[hybrid DFT (HSE06)] Ca2ZrMoO6 [P-1]: calculated direct gap Eg^dir = 1.37 eV
[hybrid DFT (HSE06)] ZnO [F-43m]: calculated direct gap Eg^dir = 2.38 eV, theoretical density = 5.66 g/cc, ΔE vs. competing phases = 11 meV/atom [experimental value: band gap 3.27 eV (zinc blende); ZnO (zincite, P63mc): density 5.675 g/cm³ (298 K, theoretical, from X-ray diffraction)]
[r²SCAN+rVV10] Tl4OBrF [P2_1/m]: calculated direct gap Eg^dir = 2.26 eV, bandgap calculated with spin–orbit coupling (SOC) = 1.91 eV
[DFT (r2SCAN)] NaLi3Np2Se6 [C2/m]: calculated direct gap Eg^dir = 0.81 eV, bandgap calculated with spin–orbit coupling (SOC) = 0.70 eV
[hybrid DFT (HSE06)] C16H13Cl2FN2OS [P-1]: calculated direct gap Eg^dir = 3.32 eV, bandgap calculated with spin–orbit coupling (SOC) = 3.29 eV
[r²SCAN+rVV10] Sr4BiSbO [Cmcm]: calculated direct gap Eg^dir = 1.40 eV, bandgap calculated with spin–orbit coupling (SOC) = 0.87 eV
[hybrid DFT (HSE06)] V3Si2O8 [Pc]: calculated direct gap Eg^dir = 1.70 eV
[DFT (r2SCAN)] CsRhMo2O8 [C2/m]: calculated direct gap Eg^dir = 1.83 eV
[hybrid DFT (HSE06)] Mg3Zr2O7 [Cmcm]: calculated direct gap Eg^dir = 4.63 eV
[DFT (r2SCAN)] Ni2SiO4 [Pnma]: calculated direct gap Eg^dir = 2.71 eV
[hybrid DFT (HSE06)] Ba2OSe [I-42d]: calculated direct gap Eg^dir = 3.49 eV, bandgap calculated with spin–orbit coupling (SOC) = 3.30 eV
[hybrid DFT (HSE06)] CuBC4N4 [P-43m]: calculated direct gap Eg^dir = 4.95 eV, theoretical density = 1.84 g/cc, ΔE vs. competing phases = 510 meV/atom [experimental value: density 1.94 g/cm³ (experimental density, not X-ray)]
[hybrid DFT (HSE06)] CsCO2F [P2_1/m]: calculated direct gap Eg^dir = 6.91 eV, bandgap calculated with spin–orbit coupling (SOC) = 6.84 eV
[hybrid DFT (HSE06)] BaIn2P2 [P21/m]: calculated direct gap Eg^dir = 0.92 eV, bandgap calculated with spin–orbit coupling (SOC) = 0.92 eV, theoretical density = 5.17 g/cc, ΔE vs. competing phases = -18 meV/atom
[hybrid DFT (HSE06)] Cu6CrO8 [Fm-3m]: calculated direct gap Eg^dir = 2.01 eV
[DD-r²SCANH with spin-orbit coupling] monoclinic Ag3VO4, using the r²SCAN-relaxed structure: calculated direct gap Eg^dir = 2.81 eV